{"compound": "Rh2Zr", "system": "slab model of the (100) surface, thickness ≈ 11 Å", "method": "PBEsol", "computed band-gap energy [eV]": 0.00}
{"compound": "Ir2TaAl", "space_group": "P4/mmm", "method": "r2SCAN", "remark": "metallic, and in good metals electrons carry most of the heat", "bulk/shear modulus ratio": 1.88, "longitudinal wave speed cL [km/s]": 5.28, "shear wave velocity [km/s]": 2.95, "average sound velocity [km/s]": 3.28, "TD [K]": 399, "minimum lattice thermal conductivity [W/(m·K)]": 1.0}
{"compound": "sodium aluminium diphosphate", "space_group": "P21/c", "system": "valence-band holes", "method": "HSE06 + SOC", "maximum S²σ/τ at 300 K [×10¹⁰ W/(m K² s)]": 8.3}
{"compound": "MgZn2F6", "space_group": "P42/mnm", "system": "at 300 K", "method": "r2SCAN", "κph [W/(m·K)]": 7.4, "κL (isotopically pure) [W/(m·K)]": 7.5, "lattice thermal conductivity at a grain size of 100 nm [W/(m·K)]": 5.6, "phononic thermal diffusivity [mm²/s]": 2.4, "constant-volume volumetric heat capacity ρc_v [MJ/(m³ K)]": 3.10, "heat-capacity-weighted phonon–phonon linewidth in per cent of frequency": 2.6}